DFT results

According to r2SCAN meta-GGA, MgPtGe (Pnma) has a formation energy of -0.6 eV atom⁻¹.
According to r2SCAN+rVV10, Sr4P2Te (Fd-3m) has a Sr–P nearest-neighbor distance of 3.04 angstrom and a Sr–Te nearest-neighbor distance of 3.22 angstrom.
At the r2SCAN meta-GGA level, BaZnOTe (P6_3mc) shows a shear modulus G of 24 GPa and an elastic modulus of 61 GPa.
According to r2SCAN meta-GGA, a random alloy of In0.633Y0.367N (P63mc) has an atomic volume of 16 Å³ per atom.
According to r2SCAN meta-GGA, Ca3Pt7Si2 (R-3m) has an absorption cross section per unit volume of a small sphere in water from 400 to 700 nm of 22 μm²/μm³ and an absorption cross section per unit volume of a small sphere in water from 700 to 1350 nm of 4.3 μm²/μm³.
At the r2SCAN+rVV10 level, La8As5P (I-4) (remark: metallic, and in good metals electrons carry most of the heat) shows a B/G of 1.99, a longitudinal sound velocity v_L of 4.18 km s⁻¹, a transverse sound velocity of 2.29 km s⁻¹, an average acoustic velocity of 2.56 km s⁻¹, a Debye temperature of 253 K and a κ_L,min of 0.54 W/m-K.
According to r2SCAN meta-GGA, Ca2Rh5ZnP2 (P4/mbm) has a mean Bader effective charge Q_B of Ca of 1.34 e, a mean Bader effective charge Q_B of Rh of -0.48 e, a mean Bader effective charge Q_B of Zn of 0.20 e and a mean Bader effective charge Q_B of P of -0.24 e.
According to r2SCAN meta-GGA, a ZrC/GaSb(110) stack has an interfacial energy per unit area (γ_int) of 0.379 J/m2.
According to r2SCAN meta-GGA, HgGa2Se3 (P2_1/m) has a clamped-ion permittivity ε_∞ computed with the r2SCAN functional of 5.14.
At the r2SCAN meta-GGA level, BaY2Mg3 (P4/mmm) shows a second-order elastic constant C11 of 39.0 GPa, a second-order elastic constant C12 of 22.8 GPa, a second-order elastic constant C13 of 26.1 GPa, a second-order elastic constant C33 of 44.1 GPa, a second-order elastic constant C44 of 26.5 GPa and a second-order elastic constant C66 of 34.6 GPa.
At the r2SCAN meta-GGA level, Y2Au3GaAl4 (P-4m2) shows a spectral reflectance R(λ) at 450 nm of 50 %, a spectral reflectance R(λ) at 550 nm of 49 %, a spectral reflectance R(λ) at 633 nm of 51 % and a spectral reflectance R(λ) at 650 nm of 52 %.
At the r2SCAN+D3(BJ) level, Bi3AlSe6 (R3m) shows an atomic volume of 27 Å³ per atom.
At the r2SCAN meta-GGA level, the (210) surface of IrO2 (Pa-3) shows a work function of 5.7 eV.
According to r2SCAN+rVV10 with HSE06 band edges, Al replacing Si in Cd2GeSiAs4 (I-4) has a (−/0) charge transition level above the VBM of 0.02 eV and a (−/0) charge transition level below the CBM of 0.99 eV.
According to r2SCAN+rVV10 with HSE06 band edges, a Sr-on-Sc antisite defect in Sr3ScP3 (P2_1/c) (remark: further charges may be stable) has a (−/3+) charge transition level above the VBM of 0.58 eV and a (−/3+) charge transition level below the CBM of 1.77 eV.
According to r2SCAN meta-GGA, CaLa2HfP4 (P2/m) has an interband imaginary permittivity ε″ at 0.5 eV of 5.3, an interband imaginary permittivity ε″ at 0.75 eV of 9.9, an interband imaginary permittivity ε″ at 1 eV of 12, an interband imaginary permittivity ε″ at 1.25 eV of 11, an interband imaginary permittivity ε″ at 1.5 eV of 11 and an interband imaginary permittivity ε″ at 2 eV of 10.